Calculated properties

At the PBEsol level, Ca7ZnRu2O12 [R32] shows a volume of the unit cell (hexagonal axes) of 805.1 Å³ and a number of formula units Z of 3.
At the r²SCAN+D3(BJ) level, La2H4BrCl [P2/m, monoclinic] shows a volume of the unit cell of 286.8 Å³ and a number of atoms in the cell of 16.
According to r2SCAN, HfTi2C3 [P-3m1, trigonal] has a volume of the unit cell of 156.6 Å³ and a number of atoms in the cell of 12.
At the PET-OMat-S (machine-learned potential) level, RuCuC5N6O [I4mm, tetragonal] shows a volume of the unit cell of 602.0 Å³ and a number of formula units Z of 2.
According to r2SCAN, L10 NiCu has a volume of the unit cell (2 atoms) of 21.78 Å³.
At the PBEsol level, Pt2Ga3 [P-3m1, trigonal] shows a volume of the unit cell of 81.37 Å³ and a number of formula units Z of 1.
According to PBEsol, CoPdGeSi [Pmn21, orthorhombic] has a volume of the unit cell of 108.8 Å³, a number of formula units Z of 2 and a volume per atom of 13.60 Å³.
At the r2SCAN level, K2Cu3(SeO3)4 [P-1, triclinic] shows a volume of the unit cell (Z = 1) of 308.9 Å³.